First-principles data

Task: estimate the r2SCAN+rVV10 result for amorphous Al<sub>2</sub>O<sub>3</sub>–B<sub>2</sub>O<sub>3</sub>–SiO<sub>2</sub>–BaO (35.2 mol% Al<sub>2</sub>O<sub>3</sub>, 21.1 mol% B<sub>2</sub>O<sub>3</sub>, 35.9 mol% SiO<sub>2</sub>, 7.8 mol% BaO) (remark: a learned potential made the glass; the cells have voids).
Answer: mean Born charge of Al 2.71 e, mean Born charge of B 2.12 e, mean Born charge of Ba 2.62 e, mean Born charge of O -1.66 e and mean Born charge of Si 3.10 e

Q: What does r2SCAN meta-GGA give for Al<sub>4</sub>CO<sub>4</sub> (space group Cmc2<sub>1</sub>, #36) (+1% biaxial strain in the (001) plane)?
A: The elastic strain energy is 1.854 meV per atom and the avg. in-plane stress (+ = tension) is 2.566 GPa.

Task: estimate the MACE-MPA-0 (machine-learned potential) result for Al4Se3S2 (space group C2/m).
Answer: lowest q = 0 optical phonon frequency ν<sub>opt</sub> (minus sign if imaginary) 98.24 1/cm

Task: estimate the PET-OMAD-S (machine-learned potential) result for cotunnite-type PbBr<sub>2</sub> (space group Pnma, #62) (at 2 GPa).
Answer: polycrystalline shear modulus in the Voigt-Reuss-Hill approximation 10.03 GPa, Hill-averaged Young's modulus 27.49 GPa, VRH Poisson's ratio 0.371, polycrystalline longitudinal elastic wave velocity v<sub>l</sub> 2.587 km s⁻¹, v<sub>t</sub> (polycrystal) 1.172 km s⁻¹ and θ<sub>D</sub> from elastic constants 129.8 K

Q: What does r2SCAN meta-GGA give for Cs<sub>3</sub>NaHg<sub>2</sub>F<sub>9</sub> (space group P-3m1, #164)?
A: The magnetisation μ<sub>0M</sub> is 0.042 T and the spin polarization at E<sub>F</sub> is -100 %.

Task: estimate the r2SCAN meta-GGA result for MgCo<sub>3</sub>B<sub>2</sub> (space group P6/mmm, #191).
Answer: interband part of Im ε(ω) at a photon energy of 3 eV 8.8 and interband part of Im ε(ω) at a photon energy of 5 eV 7.8

Task: estimate the r2SCAN meta-GGA result for calcium ferrite-type CaAl<sub>2</sub>O<sub>4</sub> (space group Pnma, #62).
Answer: K<sub>0</sub> 205 GPa

Q: What does DFT-LDA give for BaWAs3 (space group C2/m) (at 1.5 GPa)?
A: The average DOS within approximately ±0.2 eV of the Fermi level is 0.375 states/eV per atom.